Computed values

At the HSE06 level, substitutional Y on the Hf site next to substitutional Y on the Hf site (Y(Hf)–Y(Hf)) in ordered Hf0.5Zr0.5O2 in #7 (ordered arrangement of the alloy atoms) (remark: shallow levels aren't counted) shows a most negative stable charge state of -2 e.